First-principles data

## CuRh$_{3}$Zr$_{8}$ (P4/mmm)
r²SCAN results
electric field gradient (EFG) V$_{zz}$ at copper nuclei: -4.27 ×10²¹ V/m²
EFG asymmetry (Cu): 0.00
magnitude of C$_{Q}$(Cu): 22.7 MHz
highest Cu NQR frequency: 11.4 MHz

## As$_{3}$YZn$_{3}$ (P6$_{3}$/mmc)
r²SCAN results
electric field gradient (EFG) V$_{zz}$ at yttrium nuclei: 1.88 ×10²¹ V/m²
EFG asymmetry (Y): 0.00

## MgPd$_{9}$Sc$_{2}$ (P4/mmm)
r²SCAN results
electric field gradient (EFG) V$_{zz}$ at scandium nuclei: -0.08 ×10²¹ V/m²
EFG asymmetry (Sc): 0.00
magnitude of C$_{Q}$(Sc): 0.446 MHz
highest Sc NQR frequency: 0.096 MHz
electric field gradient (EFG) V$_{zz}$ at magnesium nuclei: 0.12 ×10²¹ V/m²
EFG asymmetry (Mg): 0.00

## BCaNRu (P4/nmm)
r²SCAN results
electric field gradient (EFG) V$_{zz}$ at calcium nuclei: 0.20 ×10²¹ V/m²
EFG asymmetry (Ca): 0.00
magnitude of C$_{Q}$(Ca): 0.202 MHz
highest Ca NQR frequency: 0.043 MHz
electric field gradient (EFG) V$_{zz}$ at ruthenium nuclei: -1.16 ×10²¹ V/m²
EFG asymmetry (Ru): 0.00

## BRh$_{2}$SrZn$_{2}$ (P4/mmm)
r²SCAN results
electric field gradient (EFG) V$_{zz}$ at zinc nuclei: -5.60 ×10²¹ V/m²
EFG asymmetry (Zn): 0.00
magnitude of C$_{Q}$(Zn): 16.5 MHz
highest Zn NQR frequency: 4.95 MHz
electric field gradient (EFG) V$_{zz}$ at boron nuclei: 1.74 ×10²¹ V/m²
EFG asymmetry (B): 0.00

## AlGeLa$_{2}$ (Amm2)
r²SCAN results
electric field gradient (EFG) V$_{zz}$ at aluminum nuclei: 1.63 ×10²¹ V/m²
EFG asymmetry (Al): 0.76
magnitude of C$_{Q}$(Al): 5.78 MHz
highest Al NQR frequency: 1.59 MHz
electric field gradient (EFG) V$_{zz}$ at germanium nuclei: -3.80 ×10²¹ V/m²
EFG asymmetry (Ge): 0.56

## BaTl2 (P63/mmc)
r²SCAN results
electric field gradient (EFG) V$_{zz}$ at barium nuclei: 2.63 ×10²¹ V/m²
EFG asymmetry (Ba): 0.00
magnitude of C$_{Q}$(Ba): 15.0 MHz
highest Ba NQR frequency: 7.50 MHz
electric field gradient (EFG) V$_{zz}$ at thallium nuclei: 8.84 ×10²¹ V/m²
EFG asymmetry (Tl): 0.00

## MgZn4Bi (F-43m)
r²SCAN results
electric field gradient (EFG) V$_{zz}$ at magnesium nuclei: 0.00 ×10²¹ V/m²
electric field gradient (EFG) V$_{zz}$ at zinc nuclei: -2.28 ×10²¹ V/m²
EFG asymmetry (Zn): 0.00
magnitude of C$_{Q}$(Zn): 6.72 MHz
highest Zn NQR frequency: 2.02 MHz
electric field gradient (EFG) V$_{zz}$ at bismuth nuclei: 0.00 ×10²¹ V/m²

## GaHfRuSc (P4mm)
r²SCAN results
electric field gradient (EFG) V$_{zz}$ at gallium nuclei: 0.20 ×10²¹ V/m²
EFG asymmetry (Ga): 0.00
magnitude of C$_{Q}$(Ga): 0.826 MHz
highest Ga NQR frequency: 0.413 MHz

## GaPd$_{6}$Sb$_{2}$ (P$\bar{6}$2m)
r²SCAN results
electric field gradient (EFG) V$_{zz}$ at gallium nuclei: -0.47 ×10²¹ V/m²
EFG asymmetry (Ga): 0.00
magnitude of C$_{Q}$(Ga): 1.96 MHz
highest Ga NQR frequency: 0.982 MHz
electric field gradient (EFG) V$_{zz}$ at antimony nuclei: 14.1 ×10²¹ V/m²
EFG asymmetry (Sb): 0.00

## Tl2Ag2TiSe4 (C222)
r2SCAN+rVV10 results
electric field gradient (EFG) V$_{zz}$ at selenium nuclei: 10.2 ×10²¹ V/m²
EFG asymmetry (Se): 0.75

## AsFeO$_{4}$ (P6$_{4}$22)
r2SCAN+U results
electric field gradient (EFG) V$_{zz}$ at oxygen nuclei: 13.8 ×10²¹ V/m²
EFG asymmetry (O): 0.08
magnitude of C$_{Q}$(O): 8.54 MHz
highest O NQR frequency: 2.56 MHz